First-principles data

We ran r²SCAN on orthorhombic Zn6As3Br2Cl (space group I212121) and found that its unit-cell volume (Z = 4) is 1171 Å³ and its volume per atom is 24.39 Å³.

When orthorhombic InTlKF7 (space group Amm2) is calculated with r²SCAN, the cell volume V is 315.3 Å³ and the number of formula units Z is 2.

We ran SevenNet-0 (machine-learned potential) on Ti3GeO (space group Pm-3m) and found that its volume of the unit cell (Z = 1) is 66.46 Å³ and its volume per atom is 13.29 Å³.

We ran MS0 on monoclinic AgHBrI (space group Pm) and found that its cell volume (Z = 1) is 125.6 Å³.

We ran r2SCAN+rVV10 on trigonal SnPtSe4 (space group P-3m1) (remark: doubtful: it relaxed to a cell whose proportions differ from the given one's by over 8%) and found that its cell volume is 143.4 Å³, its number of formula units Z is 1 and its volume per atom is 23.90 Å³.

We ran r²SCAN on rhombohedral Ga2Ir2Ta2Zr (space group R-3m) and found that its volume of the unit cell (hexagonal axes) is 381.8 Å³, its number of formula units Z is 3 and its volume per atom is 18.18 Å³.

When Rb3AuC4N4 (space group R3c) is calculated with GGA-PBEsol, the conventional cell volume (hexagonal axes, 72 atoms) is 1590 Å³ and the volume per atom is 22.08 Å³.

When tetragonal Rb2GeBr2Cl2 (space group I4/mmm) is calculated with r2SCAN+rVV10, the unit cell volume is 479.2 Å³, the number of atoms in the cell is 14 and the volume per atom is 34.23 Å³.

We ran MACE-MPA-0 (machine-learned potential) on orthorhombic NbTaO5 (space group Pmc21) (remark: doubtful: it relaxed to a cell whose proportions differ from the given one's by over 8%) and found that its cell volume is 246.0 Å³ and its number of atoms in the cell is 14.

When trigonal TlCdCsCl6 (space group P312) is calculated with MS-PBEl, the cell volume V (9 atoms) is 334.3 Å³.

We ran PET-MAD-S 1.6+D3(BJ) (machine-learned potential) on ZnS (space group P63mc) and found that its cell volume is 616.6 Å³, its number of formula units Z is 16 and its volume per atom is 19.27 Å³.

We ran PET-MAD-S 1.6 (machine-learned potential) on triclinic NbTa2B4 (space group P1) and found that its cell volume (14 atoms) is 145.1 Å³.

When hexagonal Pd3C (space group P6322) is calculated with rSCAN, the volume of the unit cell is 104.7 Å³, the number of formula units Z is 2 and the volume per atom is 13.08 Å³.

When monoclinic P2Te3O11 (space group P21/c) is calculated with r2SCANh, the cell volume is 897.9 Å³ and the number of atoms in the cell is 64.

When tetragonal Al6TiHf (space group P4/mmm) is calculated with r²SCAN, the unit cell volume is 128.9 Å³ and the number of formula units Z is 1.

When L21 SnHfNi2 is calculated with OFR2, the cell volume is 238.7 Å³ and the number of atoms in the cell is 16.